First-principles data

| formula | space group | method | result |
|---|---|---|---|
| tetragonal Al2GeSe | I-42d | HSE06+SOC | thermopower of the undoped material at 900 K assuming DOS-proportional scattering -927 μV/K |
| rhombohedral La4Ti3O12(10-14) on an orthorhombic BaTiO3(100) substrate | - | r2SCAN+rVV10 with HSE06 band edges | VBO (La4Ti3O12 − BaTiO3) 0.04 eV; CBO (La4Ti3O12 − BaTiO3) 1.02 eV |
| monoclinic SrPbO2 | P21/m | r2SCAN+rVV10 | computed direct gap E_g^dir 2.76 eV; computed band-gap energy (incl. SOC) 2.46 eV |
| LiInNpBr6 | P-31c | r2SCAN+rVV10 | hole effective mass m_h* in the (001) plane 1.4 m₀; hole effective mass along the c axis 1.2 m₀ |